When InGaSb₂ (P3m1) is calculated with SCAN, the volume of the unit cell is 126.7 Å³ and the number of formula units Z is 1.